Computed values

MEAM (force field) run on alpha-Zr in P63/mmc finished: unit cell volume (2 atoms) = 46.33 Å³, volume per atom = 23.17 Å³
r2SCAN+rVV10 run on Zr₃Te₂ in I4/mmm, No. 139 finished: unit-cell volume (10 atoms) = 256.1 Å³, volume per atom = 25.61 Å³
PBE+D3(BJ) run on ordered SnS₁.₇₅Se₀.₂₅ in Cm, No. 8 finished: unit cell volume (24 atoms) = 550.4 Å³
TM run on YAgAu₂ in P4/mmm, No. 123 finished: unit-cell volume (Z = 1) = 79.29 Å³
MACE-MPA-0 (machine-learned potential) run on Ti₂WCr₃ in P4/mmm, No. 123 finished: volume of the conventional unit cell (6 atoms) = 84.42 Å³
rVV10 run on PbS2 in P21/c finished: volume of the unit cell (Z = 16) = 1277 Å³
PET-OMat-S (machine-learned potential) run on MoFe7 in P-6m2 finished: unit cell volume = 88.67 Å³, number of formula units Z = 1, volume per atom = 11.08 Å³
PBEsol run on Ta₈Ni₃Pt in Ibam, No. 72 finished: volume of the conventional unit cell (Z = 4) = 755.9 Å³
r2SCAN run on PtInSi₂ in P1, No. 1 finished: unit cell volume (Z = 20) = 1580 Å³, volume per atom = 19.75 Å³
r2SCAN+U run on CaFeZrNbO₇ in Cc, No. 9 finished: unit cell volume (88 atoms) = 1065 Å³
PBEsol run on Ag6GaSb in Pmm2 finished: unit-cell volume (8 atoms) = 140.4 Å³
PBE run on HfSiO₄ in P3̄m1, No. 164 finished: unit cell volume (12 atoms) = 271.9 Å³
LDA run on ScRh₂PtB in P4/mmm, No. 123 finished: unit cell volume (5 atoms) = 67.77 Å³
SCAN run on K₂Mg(CO₃)₂ in R3̄m, No. 166 finished: conventional cell volume (hexagonal axes, 33 atoms) = 389.4 Å³
r2SCAN+U run on YMoO₃ in Pnma, No. 62 finished: cell volume V (Z = 4) = 247.4 Å³
SevenNet-0 (machine-learned potential) run on cubic KCrF₃ finished: unit cell volume (Z = 1) = 75.62 Å³, volume per atom = 15.12 Å³
r2SCAN run on RbFeO₂ in I4̄2d, No. 122 finished: unit cell volume = 268.3 Å³, number of formula units Z = 4
HSE06 run on ScInGaAl in Pmmm, No. 47 finished: cell volume (Z = 1) = 75.80 Å³
r2SCAN run on Co(OH)₂ in C2/m, No. 12 finished: unit cell volume (Z = 2) = 79.90 Å³
LDA run on 3C-Ag finished: volume of the unit cell = 63.89 Å³, number of atoms in the cell = 4, volume per atom = 15.97 Å³
PBE run on CrCl₃ in R3̄c, No. 167 finished: volume of the conventional unit cell (hexagonal axes, Z = 6) = 507.1 Å³
PBEsol run on MgZrRuGa in F4̄3m, No. 216 finished: unit-cell volume = 265.5 Å³, number of formula units Z = 4
r2SCAN run on Ba₃Ho₂OsO₉ in P3̄m1, No. 164 finished: cell volume V = 228.8 Å³, number of atoms in the cell = 15
PBE run on ScTaO₄ in P2₁/c, No. 14 finished: unit cell volume = 288.2 Å³, number of atoms in the cell = 24